Calculated properties

monoclinic CaLaTiWO$_6$ (No. 7)
functional: r2SCAN+U with independent particles and r2SCAN+U's gap, at long wavelengths
independent-particle birefringence Δn in the long-wavelength limit: 0.030
index of refraction n(λ → ∞) at the independent-particle level: 2.56